Computed values

Compound	Space group	Functional	Mean Bader basin volume (Nb) [Å³]	Mean Bader basin volume (Ga) [Å³]	Mean Bader basin volume (N) [Å³]
Ga₂Nb₄N	Pbam	DFT (r2SCAN)	15.9	18.1	10.1